Simulation summary

| Crystal | Symmetry | Case | Method | Remark | Result |
|---|---|---|---|---|---|
| Tb4Rh7Sb6 | Im-3m | - | DFT-r2SCAN | - | ε′(633 nm) -0.78; imaginary part of the dielectric function at 633 nm 20 |
| W3IrPt2 | P4/mmm | keeping the Nb3IrPt2 lattice | DFT-PBEsol | - | basal-plane ρe-ph at 300 K 30.79 μΩ·cm; c-axis electron-phonon resistivity at 300 K 64.92 μΩ·cm; EPC constant λ 0.701; electron mean free path (EMFP) at 300 K 4.988 nm |
| Sr2Pt4Ga3Sn | P-4m2 | - | DFT-r2SCAN | - | ε′(633 nm) -10; imaginary part of the dielectric function at 633 nm 16 |
| Te8Se | C2 | - | DFT-HSE06 | - | computed band-gap energy 0.93 eV |
| AgCuGa2O4 | P-6m2 | - | DFT-r2SCAN | - | electron density-of-states effective mass 0.49 mₑ; NC (300 K) 8.5e+18 cm^-3; E_CB2 − E_CB1 1.65 eV; hole effective mass mp* 3.2 mₑ; DOS effective mass m*_DOS (holes) 10 mₑ; valence band effective density of states Nv at 300 K 8.1e+20 cm^-3 |
| Sc2Fe5AlB2 | P4/mbm | - | DFT-r2SCAN | - | modulus of the aluminum nuclear quadrupole coupling e²Qq/h 3.34 MHz; highest Al NQR frequency 1.00 MHz; EFG tensor eigenvalue Vzz for B -0.45 ×10²¹ V/m²; B-site field-gradient asymmetry parameter 0.59; modulus of the boron nuclear quadrupole coupling e²Qq/h 0.442 MHz; highest B NQR frequency 0.233 MHz |
| Fe5Ga | Cmmm | (001) surface, ending in 3 Fe over Fe2Ga | DFT-r2SCAN | - | WF 3.88 eV |
| quaternary Heusler MnCoNiSn | - | ε_biax = +0.5% in the (001) plane | MACE-MPA-0 (machine-learned potential) | - | lowest optical-branch frequency at the BZ center (negative for an imaginary mode) 168.7 cm⁻¹ |
| Cu2ZnSiTe2Se2 | P1 | - | r2SCAN+rVV10 | - | shear modulus G 30 GPa; Young's modulus E 77.7 GPa |
| trinickel carbide | P6322 | ε_biax = +2.25% in the (10-10) plane | DFT (LDA) | - | computed band-gap energy 0.00 eV |
| Ca3Mg5Si8O24 | P1 | - | DFT-r2SCAN | - | ΔE(VB1–VB2) 0.08 eV |
| Fe0.75Co0.25Si | P213 | random alloy | DFT-r2SCAN | - | average magnitude of the local Fe spin moment (atomic spheres) 1.07 μ_B; average magnitude of the local Co spin moment (atomic spheres) 0.41 μ_B |
| Ti4In2CN | P-3m1 | - | DFT-r2SCAN | - | interband ε2 at 3 eV 13; interband ε2 at 5 eV 12 |
| Mn5Al | Cmmm | - | DFT-r2SCAN | - | minimum Mn–Mn interatomic distance 2.60 angstrom; dNN(Mn–Al) 2.68 angstrom |
| BaCaMgP2 | Cmc21 | - | HSE06 + spin-orbit coupling | - | conductivity-to-relaxation-time ratio (undoped, a direction, 900 K) 0.0016 ×10¹⁸ per Ω m s; undoped electrical conductivity over relaxation time along the b axis at 900 K 0.00035 ×10¹⁸ per Ω m s; ratio of c-axis electrical conductivity to relaxation time at 900 K without doping 0.0012 ×10¹⁸ per Ω m s |
| hafnon (hafnium(IV) silicate) | - | F-vacancy pair (F_O–V_Si) | PBE0 | the host may rearrange around F_O–v_Si(0); F_O–v_Si can rearrange into a lower defect; v_Si can rearrange into a lower defect | binding energy Eb for F_O^{+} + V_Si^{-} ⇌ (F_O-V_Si)^{0} (positive means attraction) 2.67 eV |
| Sc11Nb3O24 | P1 | Nb vacancy (V_Nb), at (0.39, 0.68, 0.84), Wyckoff 1a | r2SCAN with HSE06 band edges | - | acceptor ionization energy (0/-) 1.57 eV; charge-state transition level (0/-) under the CBM 3.23 eV; charge-state transition level (-/5-) referenced to the VBM 1.91 eV; charge-state transition level (-/5-) under the CBM 2.89 eV |
| Mg2IrIn | P4/mmm | - | DFT-r2SCAN | - | mean atomic volume 18.3 Å³ per atom |
| AuAl2 in contact with diamond(111) | - | - | DFT-r2SCAN | - | interface energy E_int 3.20 J/m² |
| SrAl2Si2 | P-3m1 | electrons | HSE06 + spin-orbit coupling | - | Seebeck coefficient S at T = 600 K and doping concentration 1e+18 cm⁻³ -62 uV/K; Seebeck coefficient S at T = 600 K and doping concentration 1e+19 cm⁻³ -68 uV/K; Seebeck coefficient S at T = 600 K and doping concentration 1e+20 cm⁻³ -104 uV/K; Seebeck coefficient S at T = 600 K and doping concentration 1e+21 cm⁻³ -53 uV/K |
| VIr in contact with 3C-SiC(001) | - | - | r2SCAN with HSE06 band edges | this method failed its lab check | φBn 0.74 eV; φBp 1.48 eV |
| bilayer with Mo0.25W0.75Te2 on top of PtSeTe | - | - | r2SCAN+rVV10 with HSE06 band edges | - | CBO (top layer − the bottom layer) 0.0316 eV |
| InBO2 | P41 | - | DFT-r2SCAN | - | average QTAIM charge of In 0.78 e; average QTAIM charge of B 2.42 e; average QTAIM charge of O -1.60 e |
| TlAg2Ga3Al4Se12 | P21 | temperature: 300 | DFT-r2SCAN | - | four-phonon scattering fraction for heat-carrying modes at 300 K from the Boltzmann transport equation with r2SCAN 14.0 %; phonon mean-free-path at a normalised accumulated thermal conductivity of 0.5 at 300 K (Peierls–Boltzmann equation, r²SCAN) 51.0 nm |
| RhSbS3 | Pnma | - | DFT-r2SCAN | - | shear modulus G 34.6 GPa; Young's modulus E 85.4 GPa; negative ratio of transverse to axial strain 0.24; density ρ 5.31 g/cm^3; bulk modulus under hydrostatic loading 50.5 GPa; universal elastic anisotropy (AU) 0.83 |
| C4H6N4O3S2 | P-1 | - | N12 | - | computed smallest valence-to-conduction band gap at the same k-point 3.502 eV |
| RuIr | P4/nmm | keeping the RuNi lattice | HSEsol | - | electronic density of states near the Fermi level (within about 0.2 eV) 0.621 states/eV per atom; average electron speed at the Fermi level 8.707 10⁵ m/s |
| CsCl-type LaMg | - | - | DFT-r2SCAN | - | unscreened free-carrier plasma energy ħω_p 3.58 eV; first (lowest) plasmon energy 4.86 eV; optical transparency window width ΔE above the plasmon 0.00 eV; LSPR quality factor −ε′/ε″ (λ = 633 nm) 0.55; solar absorptivity of the opaque material 39 %; fraction of daylight transmitted by a 10-nm-thick film 29 % |
| Cu2ZnO4 | R3m | 600 K | DFT-r2SCAN | - | a-axis lattice thermal conductivity 7.9 W m-1 K-1; b-axis lattice thermal conductivity 7.9 W m-1 K-1; κL,c 7.3 W m-1 K-1 |
| La3Co4Si4 | I-43m | - | DFT-r2SCAN | - | shear modulus G 64.5 GPa; Young's modulus E 161 GPa; negative ratio of transverse to axial strain 0.24; density ρ 6.50 g/cm^3; bulk modulus under hydrostatic loading 104 GPa; universal elastic anisotropy (AU) 0.09 |
| 2H-tungsten(IV) selenide | - | W-site Zn (Zn_W) | DD-RSH-CAM | further charges may be stable | ZPL energy for electron capture by the 0 charge state 1.14 eV; relaxation energy for electron capture in charge state 0 0.05 eV; emission peak energy for radiative electron capture in charge state 0 1.09 eV; photoluminescence linewidth at 300 K for recombination of a conduction-band electron with the defect in charge state 0 0.12 eV |
| Yb4Mg4Fe3H22 | P-43m | - | DFT-r2SCAN | - | mean atomic volume 8.6 Å³ per atom |